DFT results

r²SCAN run on MoNi6Ga in No. 123 finished: quadrupole coupling size (Ga) = 1.98 MHz, highest NQR line (Ga) = 0.992 MHz